First-principles data

Within r²SCAN+U, triclinic Li7Fe9O16 (lithium iron oxide) (P-1) is found to have a density of 4.51 g/cm³ and a decomposition energy (negative if stable) of 26 meV/atom.
Within r²SCAN, rhombohedral La2ScGaO6 (lanthanum scandium gallium oxide) (R-3) is found to have a density of 6.48 g/cm³, a decomposition energy (negative if stable) of 17 meV/atom and a cohesive energy Ec of 6.57 eV per atom.